Task: estimate the DFT (r2SCAN) result for NbCrPd14 [P4/mmm, No. 123].
Answer: states at the Fermi level per eV per atom of its element (Nb 4d) 0.68, states at the Fermi level per eV per atom of its element (Cr 3d) 1.47 and states at the Fermi level per eV per atom of its element (Pd 4d) 0.93

Q: What does DFT (r2SCAN) give for RhPtSb2 [P-3m1, No. 164]?
A: The states at the Fermi level per eV per atom of its element (Rh 4d) is 0.52, the states at the Fermi level per eV per atom of its element (Pt 5d) is 0.29, the states at the Fermi level per eV per atom of its element (Sb 5s) is 0.064 and the states at the Fermi level per eV per atom of its element (Sb 5p) is 0.37.

Q: What does r2SCAN+rVV10 give for SrIr4Bi12 [Im-3, No. 204]?
A: The states at the Fermi level per eV per atom of its element (Sr 4d) is 0.15, the states at the Fermi level per eV per atom of its element (Ir 5d) is 0.43, the states at the Fermi level per eV per atom of its element (Bi 6s) is 0.056 and the states at the Fermi level per eV per atom of its element (Bi 6p) is 0.20.

Q: What does DFT (r2SCAN) give for HfTi3C2As2 [P3m1, No. 156]?
A: The states at the Fermi level per eV per atom of its element (Hf 5d) is 0.68, the states at the Fermi level per eV per atom of its element (Ti 3d) is 1.09, the states at the Fermi level per eV per atom of its element (C 2p) is 0.14, the states at the Fermi level per eV per atom of its element (As 4s) is 0.012 and the states at the Fermi level per eV per atom of its element (As 4p) is 0.50.

Task: estimate the DFT (r2SCAN) result for Co6Ni3Ir [P21/m].
Answer: states at the Fermi level per eV per atom of its element (Co 3d) 0.58, states at the Fermi level per eV per atom of its element (Ni 3d) 0.49 and states at the Fermi level per eV per atom of its element (Ir 5d) 0.41

Q: What does DFT (r2SCAN) give for Ti4NiPd [P4/mmm, No. 123]?
A: The states at the Fermi level per eV per atom of its element (Ti 3d) is 0.62, the states at the Fermi level per eV per atom of its element (Ni 3d) is 0.40 and the states at the Fermi level per eV per atom of its element (Pd 4d) is 0.23.

Task: estimate the DFT (r2SCAN) result for Zn2Ga3Sn [Cmcm, No. 63].
Answer: states at the Fermi level per eV per atom of its element (Zn 3d) 0.013, states at the Fermi level per eV per atom of its element (Ga 4s) 0.11, states at the Fermi level per eV per atom of its element (Ga 4p) 0.28, states at the Fermi level per eV per atom of its element (Sn 5s) 0.081 and states at the Fermi level per eV per atom of its element (Sn 5p) 0.44

Q: What does DFT (r2SCAN) give for Ra2CaRuO6 [Fm-3m, No. 225]?
A: The states at the Fermi level per eV per atom of its element (Ra 6d) is 0.099, the states at the Fermi level per eV per atom of its element (Ca 3d) is 0.059, the states at the Fermi level per eV per atom of its element (Ru 4d) is 2.06 and the states at the Fermi level per eV per atom of its element (O 2p) is 0.47.